DFT results

Task: estimate the DFT (r2SCAN) result for tetragonal Sc2ZrIn (space group I-4m2, No. 119).
Answer: hull distance 54 meV per atom, cohesive energy 4.34 eV/atom, density of states at the Fermi energy 0.34 per eV per atom, γ_bare 3.20 mJ/(mol K²) and mass density 5.36 g cm⁻³